According to r²SCAN, Pt1 Ru5 Sc6 (space group Immm) has a formation energy of -0.7 eV per atom.